{"compound": "CuFeF6", "space_group": "P-31c, #163", "method": "r²SCAN+U", "computed least direct gap [eV]": 1.75}
{"compound": "Al4TeSe2S", "space_group": "P3m1, #156", "system": "Sn-for-Al substitution (Sn_Al) (site 4 of 4), (0001) biaxial strain ε_∥ = +0.75% (ordered-cell indexing), 6.25% Sn", "method": "B3LYP", "remark": "doubtful", "net spin moment of the cell [μB]": 0.500, "largest spin moment on one atom [μB]": 0.038}